Calculated properties

Al2Ga3NP4 [C2, #5] / r2SCAN meta-GGA / cell volume (Z = 2) 359.8 Å³
CaSrZr2O6 (calcium strontium zirconium oxide) [P4/mmm, #123] / rigid-ion Morse (force field) / unit cell volume 142.1 Å³ / number of formula units Z 1
Ga4Al4N5P3 [Pm, #6] / MACE-MPA-0 (machine-learned potential) / volume of the conventional unit cell (Z = 1) 227.9 Å³
NbV5 [P-3m1] / TM / volume of the conventional unit cell (6 atoms) 84.51 Å³
Na-Li-Ag-Bi compound NaLiAgBi [F-43m, #216] / r2SCAN meta-GGA / volume of the conventional unit cell 341.6 Å³ / number of atoms in the cell 16
FeTe (iron telluride) [P6_3/mmc, #194] / r2SCAN meta-GGA / volume of the conventional unit cell 79.95 Å³ / number of atoms in the cell 4
ordered GaAs0.5P0.5 [Pmc2_1, #26] / HSE06 hybrid DFT / volume of the conventional unit cell (8 atoms) 173.0 Å³ / volume per atom 21.62 Å³
fluorite-type NiSi2 / DFT (PBE) / conventional cell volume (12 atoms) 161.3 Å³